Computed values

Cs₅F₄Cl (space group No. 12) by DFT (r2SCAN) → cell volume 599.8 Å³, number of formula units Z 2
PdCuMg₂ (space group No. 123) by DFT-PBEsol → cell volume 61.38 Å³, number of atoms in the cell 4, volume per atom 15.34 Å³
Hf₂ZrS₃Se₃ (space group No. 156) by PBE+D3(BJ) → cell volume 206.2 Å³, number of atoms in the cell 9
CaO (space group P63/mmc) by r2SCAN+rVV10 → cell volume 164.3 Å³, number of atoms in the cell 12
Pd₃Al (space group No. 127) by DFT (r2SCAN) → cell volume (Z = 2) 116.6 Å³
PaOsAl₂ (space group No. 225) by DFT (r2SCAN) → cell volume (16 atoms) 281.0 Å³
GeSiO₄ (space group No. 82) by DFT (LDA) → cell volume 178.3 Å³, number of formula units Z 2, volume per atom 14.86 Å³
BaSrNF (space group R3m) by PBE+SOC → cell volume (hexagonal axes) 258.4 Å³, number of formula units Z 3
CoPd2 (space group Immm) by DFT-PBE → cell volume 84.36 Å³, number of formula units Z 2
ordered In₀.₈₇₅Al₀.₁₂₅P (space group No. 160) by DFT-PBEsol → cell volume (hexagonal axes, 48 atoms) 1187 Å³
LaGe (space group No. 11) by SevenNet-l3i5 (machine-learned potential) → cell volume 108.7 Å³, number of formula units Z 2
MgZnGeO4 (space group Imma) by DFT (r2SCAN) → cell volume 284.9 Å³, number of atoms in the cell 28, volume per atom 10.17 Å³
Cu2ZnGeTe4 (space group I-4) by SCAN+rVV10 → cell volume (Z = 2) 423.6 Å³, volume per atom 26.47 Å³
Ti5SnIn2O2 (space group I4/mmm) by MACE-MPA-0 (machine-learned potential) → cell volume 318.1 Å³, number of atoms in the cell 20
ordered Hg₀.₂₅Mg₀.₂₅Zn₀.₅Se₀.₂₅Te₀.₇₅ (space group No. 6) by DFT (r2SCAN) → cell volume (8 atoms) 238.7 Å³
NaInMoF6 (space group P312) by PET-OMat-S (machine-learned potential) → cell volume (9 atoms) 170.6 Å³